DFT results

Task: estimate the r2SCAN+U+rVV10 result for RbTi2Cl6 (space group No. 12).
Answer: θ_CW 487 K

Task: estimate the r2SCAN result for Sc4Co2Ru (space group No. 166) (remark: With all its spins parallel, the crystal lies 3.9 meV per spin above this order in r2SCAN, which is far less than in the model. So its spins don't follow the model, and none of these values can be relied on).
Answer: θ_CW -73 K

Task: estimate the r2SCAN result for CsGdMnSe3 (space group No. 63).
Answer: θ_CW -151 K

Task: estimate the r2SCAN+U result for Mg2TaVO6 (space group R3).
Answer: θ_CW -4.5 K

Q: What does r2SCAN+U give for Ag2MgNiF6 (space group No. 225)?
A: The θ_CW is -5.0 K.

Q: What does r2SCAN give for type IV KGdP4O12?
A: The θ_CW is -0.076 K.

Q: What does r2SCAN+rVV10 give for C14H12CoN2O10 (space group No. 2)?
A: The θ_CW is -0.96 K.

Q: What does r2SCAN+U+rVV10 give for TlFeCl4 (space group No. 11)?
A: The θ_CW is -19 K.

Task: estimate the r2SCAN result for Na2AgMgF6 (space group P21/c).
Answer: θ_CW -3.4 K

Q: What does r2SCAN+U give for NiCrO4 (space group No. 12) (remark: Some of its fitted couplings may be false, so none of these values can be relied on)?
A: The θ_CW is 27 K.
Experimentally, NiCrO4 (orthorhombic, Cmcm) has a Curie-Weiss temperature of -105 K.

Task: estimate the r2SCAN result for Sc7Al3 (space group Immm).
Answer: θ_CW 224 K

Task: estimate the r2SCAN result for Ti4NbFe (space group No. 12).
Answer: θ_CW 68 K